Within r²SCAN, intermetallic Sr2Au3Zn2 [Cmcm, orthorhombic] is found to have an interband ε2 at 3 eV of 6.6 and an interband ε2 at 5 eV of 4.9.
Within r²SCAN, the strontium copper arsenide SrCu5As3 [Cmcm, orthorhombic] is found to have an interband ε2 at 0.5 eV of 30, an interband ε2 at 0.75 eV of 37, an interband ε2 at 1 eV of 20, an interband ε2 at 1.25 eV of 12, an interband ε2 at 1.5 eV of 9.1 and an interband ε2 at 2 eV of 9.9.
intermetallic Y2AuGa8 [P4/mmm, tetragonal] was studied in r²SCAN, where its interband ε2 at 0.5 eV equals 130, its interband ε2 at 0.75 eV equals 69, its interband ε2 at 1 eV equals 44, its interband ε2 at 1.25 eV equals 36, its interband ε2 at 1.5 eV equals 32 and its interband ε2 at 2 eV equals 31.
Within r²SCAN, La3Rh2Ge4 [C2/m] is found to have an interband ε2 at 3 eV of 12 and an interband ε2 at 5 eV of 9.3.
Within r²SCAN, intermetallic SrPdAg4 [P-6m2, hexagonal] is found to have an interband ε2 at 3 eV of 6.5 and an interband ε2 at 5 eV of 3.7.
Within r²SCAN, intermetallic ZrTi2Co [Cmcm, orthorhombic] is found to have an interband ε2 at 0.5 eV of 44, an interband ε2 at 0.75 eV of 32, an interband ε2 at 1 eV of 32, an interband ε2 at 1.25 eV of 35, an interband ε2 at 1.5 eV of 30 and an interband ε2 at 2 eV of 27.
the strontium palladium zinc antimonide SrPdZnSb2 [P4/nmm, tetragonal] was studied in r²SCAN, where its interband ε2 at 0.5 eV equals 32, its interband ε2 at 0.75 eV equals 16, its interband ε2 at 1 eV equals 11, its interband ε2 at 1.25 eV equals 8.4, its interband ε2 at 1.5 eV equals 10 and its interband ε2 at 2 eV equals 11.
Within r²SCAN, SrRu2P2 [I4/mmm] is found to have an interband ε2 at 0.5 eV of 11, an interband ε2 at 0.75 eV of 10, an interband ε2 at 1 eV of 10, an interband ε2 at 1.25 eV of 10, an interband ε2 at 1.5 eV of 14 and an interband ε2 at 2 eV of 13.
Sc5SnSe4 [I4/m] was studied in r²SCAN, where its interband ε2 at 0.5 eV equals 22, its interband ε2 at 0.75 eV equals 6.6, its interband ε2 at 1 eV equals 3.7, its interband ε2 at 1.25 eV equals 3.7, its interband ε2 at 1.5 eV equals 5.2 and its interband ε2 at 2 eV equals 9.8.
SrCaBiF2 [I4mm] was studied in r²SCAN, where its interband ε2 at 0.5 eV equals 0.69, its interband ε2 at 0.75 eV equals 0.19, its interband ε2 at 1 eV equals 0.07, its interband ε2 at 1.25 eV equals 0.03, its interband ε2 at 1.5 eV equals 0.02 and its interband ε2 at 2 eV equals 0.03.
LaYScMg [F-43m] was studied in r²SCAN, where its interband ε2 at 3 eV equals 11 and its interband ε2 at 5 eV equals 3.8.
intermetallic Ti3Au2Al [P4/mmm, tetragonal] was studied in r²SCAN, where its interband ε2 at 3 eV equals 12 and its interband ε2 at 5 eV equals 9.3.
Within r²SCAN, the calcium zirconium niobium nitride Ca3ZrNb2N6 [C2/m, monoclinic] is found to have an interband ε2 at 0.5 eV of 6.2, an interband ε2 at 0.75 eV of 2.3, an interband ε2 at 1 eV of 1.4, an interband ε2 at 1.25 eV of 1.3, an interband ε2 at 1.5 eV of 1.3 and an interband ε2 at 2 eV of 0.77.
Within r²SCAN, the calcium copper arsenide CaCu6As2 [P4/mmm, tetragonal] is found to have an interband ε2 at 3 eV of 8.3 and an interband ε2 at 5 eV of 5.8.
Within r²SCAN, intermetallic BaYCu10 [Pmmm, orthorhombic] is found to have an interband ε2 at 3 eV of 8.2 and an interband ε2 at 5 eV of 6.1.
Within r²SCAN, FeIr4Zn2Ge [P4/mmm] is found to have an interband ε2 at 0.5 eV of 15, an interband ε2 at 0.75 eV of 15, an interband ε2 at 1 eV of 24, an interband ε2 at 1.25 eV of 24, an interband ε2 at 1.5 eV of 26 and an interband ε2 at 2 eV of 22.
Within r²SCAN, the vanadium chromium silicide V6CrSi [Pm-3, cubic] is found to have an interband ε2 at 3 eV of 21 and an interband ε2 at 5 eV of 11.
Within r²SCAN, intermetallic Ho4RhCd [F-43m, cubic] is found to have an interband ε2 at 3 eV of 13 and an interband ε2 at 5 eV of 5.6.
InSn [P4/mmm] was studied in r²SCAN, where its interband ε2 at 0.5 eV equals 123, its interband ε2 at 0.75 eV equals 54, its interband ε2 at 1 eV equals 37, its interband ε2 at 1.25 eV equals 40, its interband ε2 at 1.5 eV equals 48 and its interband ε2 at 2 eV equals 21.
Within r²SCAN, intermetallic Rh2InGa2 [P4/mbm, tetragonal] is found to have an interband ε2 at 0.5 eV of 58, an interband ε2 at 0.75 eV of 25, an interband ε2 at 1 eV of 19, an interband ε2 at 1.25 eV of 20, an interband ε2 at 1.5 eV of 18 and an interband ε2 at 2 eV of 17.
intermetallic AgAu2Zn6 [C2/m, monoclinic] was studied in r²SCAN, where its interband ε2 at 3 eV equals 10 and its interband ε2 at 5 eV equals 3.2.
Sr2PdRhN2 [Pmmm] was studied in r²SCAN, where its interband ε2 at 3 eV equals 5.9 and its interband ε2 at 5 eV equals 3.9.
SrZnIn [P63/mmc] was studied in r²SCAN, where its interband ε2 at 3 eV equals 9.2 and its interband ε2 at 5 eV equals 4.0.
intermetallic Mg3Ag4Ga [I4/mmm, tetragonal] was studied in r²SCAN, where its interband ε2 at 0.5 eV equals 85, its interband ε2 at 0.75 eV equals 31, its interband ε2 at 1 eV equals 29, its interband ε2 at 1.25 eV equals 16, its interband ε2 at 1.5 eV equals 15 and its interband ε2 at 2 eV equals 23.